Computed values

| Crystal | Symmetry | Theory | S_undoped(600 K) [μV K⁻¹] | S_undoped(900 K) [μV K⁻¹] |
|---|---|---|---|---|
| hafnium triselenide (HfSe3) | P21/m | HSE06 with spin–orbit coupling | -332 | -288 |